First-principles data

trigonal GaAlNp in P3m1, no. 156 by HSE06 (remark: another spin order may be lower) → magnetic moment 4.08 μB per formula unit
monoclinic Ti5CrN6 in C2/m, no. 12 by r²SCAN → magnetic moment 0.00 μB per formula unit